First-principles data

Crystal & Space group & Theory & Result \\
\hline
K3MoBr6 & Fm-3m & DFT (PBEsol) & unit cell volume 1392 Å³; number of formula units Z 4 \\
trigonal TiHfOS & No. 164 & DFT (PBEsol) & unit cell volume 103.3 Å³; number of formula units Z 2 \\
hexagonal Ir3TbB2 & No. 191 & r2SCAN meta-GGA & unit cell volume (6 atoms) 80.22 Å³; volume per atom 13.37 Å³ \\
trigonal CuIn2 & No. 164 & r2SCAN meta-GGA & unit cell volume (Z = 2) 126.6 Å³ \\
VAgGa & P4/nmm & DFT-LDA & unit cell volume 85.98 Å³; number of formula units Z 2; volume per atom 14.33 Å³ \\
tetragonal NbTaLi2Se6 & No. 83 & DFT (PBEsol) & unit cell volume (10 atoms) 223.3 Å³ \\
NaCl-type YS & - & DFT (PBE) & unit cell volume (8 atoms) 168.9 Å³ \\
orthorhombic Al4SrBaO4Se4 & No. 21 & HSE06 hybrid DFT & unit cell volume 639.5 Å³; number of formula units Z 2 \\